Calculated properties

- tetragonal Br5 Sn2 Tl1 (001) (I4/mcm), terminated by a half-occupied layer of Tl over 2 Br, from the bulk band edges: r²SCAN+rVV10 surface electron affinity 3.4 eV
- tetragonal Ag1 In2 Sb1 Te2 (I-4m2): r²SCAN with spin–orbit coupling (remark: The undoped crystal's own electrons and holes change the coefficient by 10 μV/K or more up to 10¹⁹ per cm³ at 300 K, up to 10¹⁹ at 600 K and up to 10²⁰ at 900 K, and the second set's often at heavier doping and lower temperature too. Those values, of which some even have their sign reversed, hang on the gap, and on giving electrons and holes the same relaxation time. r2SCAN usually makes a gap too narrow. HSE06 gives these bands a gap of 0.28 eV) undoped conductivity over relaxation time (a, 300 K) 0.33 ×10¹⁸ per Ω m s, undoped conductivity over relaxation time (a, 600 K) 1.0 ×10¹⁸ per Ω m s, undoped conductivity over relaxation time (a, 900 K) 2.0 ×10¹⁸ per Ω m s, undoped conductivity over relaxation time (c, 600 K) 0.86 ×10¹⁸ per Ω m s, undoped conductivity over relaxation time (c, 900 K) 1.7 ×10¹⁸ per Ω m s